Simulation summary

Mg2NbN3 (space group C2/c), Nb on Mg's site; r²SCAN with HSE06 band edges (remark: further charges may be stable); 300 K emission peak width (FWHM) for capture of a VBM hole by the +2 charge state: 0.43 eV
ordered Sr0.75Ca0.25O (space group Cmmm), O vacancy defect, 4i site at (0, 0.26, 0); r²SCAN with HSE06 band edges (remark: further charges may be stable); emission linewidth at 300 K for electron capture by the +2 charge state: 0.53 eV
beta-TaON (space group P21/c), O vacancy defect; r²SCAN with HSE06 band edges (remark: further charges may be stable); 300 K emission peak width (FWHM) for capture of a VBM hole by the +1 charge state: 0.49 eV
ordered Mg0.125Zn0.875Se (space group F-43m), Zn antisite on the Se site, Wyckoff position 16e at (0.63, 0.63, 0.63); hybrid DFT (HSE06); 300 K emission peak width (FWHM) for capture of a VBM hole by the +1 charge state: 0.42 eV
ZnMoTeO6 (space group P21212), Fe dopant on a Zn site; r²SCAN+rVV10 with HSE06 band edges; 300 K emission peak width (FWHM) for capture of a VBM hole by the 0 charge state: 0.54 eV
TiSn7O16 (space group Immm), Nb on Ti's site; r²SCAN with HSE06 band edges (remark: further charges may be stable); 300 K emission peak width (FWHM) for capture of a VBM hole by the 0 charge state: 0.60 eV
ordered Hf0.25Zr0.75O2 (space group P1), Al dopant on a Zr site, Wyckoff site 1a, x = 0.53, y = 1.0, z = 0.5; r²SCAN with HSE06 band edges; emission linewidth at 300 K for electron capture by the 0 charge state: 0.68 eV
Ca2BiO2(AsO4) (space group Cmc21), N dopant on an O site, Wyckoff site 4a, x = 0, y = 0.18, z = 0.76; r²SCAN with HSE06 band edges; emission linewidth at 300 K for electron capture by the 0 charge state: 0.60 eV